Calculated properties

[GGA-PBE] YPtGa [Pnma]: cell volume V (12 atoms) = 237.2 Å³
[r²SCAN] tetragonal As1 Mg3 N1 [No. 127]: cell volume V (Z = 2) = 148.7 Å³
[SevenNet-0+D3(BJ) (machine-learned potential)] monoclinic Ca4 F2 O3 [No. 12]: cell volume V (Z = 2) = 275.2 Å³, volume per atom = 15.29 Å³
[r2SCAN+rVV10] tetragonal As16 Cd4 Cr1 In7 Sn4 [No. 82]: cell volume V (Z = 2) = 1770 Å³, volume per atom = 27.65 Å³